Computed values

Within PBEsol, quasi-harmonic to first order, at constant pressure, with the electrons' part, if any, LaTh3 (Pm-3m) is found to have a heat capacity at constant pressure at 300 K by PBEsol of 104.4 J/(mol K).

Within PET-OMAD-S (machine-learned potential), cubic ordered AlAs₀.₂₅P₀.₇₅ (P4̄3m) is found to have a mean linear thermal expansion coefficient at 300 K of 2.961 10⁻⁶/K, a mean Grüneisen parameter at 300 K of 0.420, a heat capacity at constant pressure at 300 K of 42.26 J/(mol K) and an entropy at 298.15 K of 46.44 J/(mol K).